First-principles data

Formula	Symmetry	Method	Result
Cr₄NbHf	No. 216	DFT (r2SCAN)	DOS at EF with SOC 0.54 per eV per atom; cohesive energy with SOC 4.29 eV/atom
Sc6PtAl3	P21/m	DFT (r2SCAN)	DOS at EF with SOC 0.78 per eV per atom; cohesive energy with SOC 4.55 eV/atom
Li2TiTaIr2Ga2	P-4m2	DFT (r2SCAN)	DOS at EF with SOC 0.81 per eV per atom
InSb₃	No. 38	r2SCAN+rVV10	DOS at EF with SOC 0.27 per eV per atom
Ta₃Sr₄O₁₀	No. 139	DFT (r2SCAN)	DOS at EF with SOC 0.22 per eV per atom
ordered Hf₀.₅Zr₀.₅	No. 51	DFT (r2SCAN)	DOS at EF with SOC 0.68 per eV per atom; cohesive energy with SOC 5.80 eV/atom
GeNbTe₆	No. 12	r2SCAN+rVV10	DOS at EF with SOC 0.42 per eV per atom
Ir₂NiCo	No. 12	DFT (r2SCAN)	DOS at EF with SOC 1.01 per eV per atom; cohesive energy with SOC 5.48 eV/atom